{"formula": "Ca-Rh-Ir-Ga compound CaRhIr2Ga4", "sg": "R-3m, no. 166", "xc": "r2SCAN", "position of the reflectivity dip [nm]": 440, "dip reflectance [%]": 44}
{"formula": "americium scandium antimonide AmScSb", "sg": "P4/nmm, no. 129", "xc": "r2SCAN+rVV10", "position of the reflectivity dip [nm]": 550, "dip reflectance [%]": 30}